## orthorhombic PtSrNaAs (Pnma)
GGA-PBE results
cell volume V (16 atoms): 375.7 Å³
volume per atom: 23.48 Å³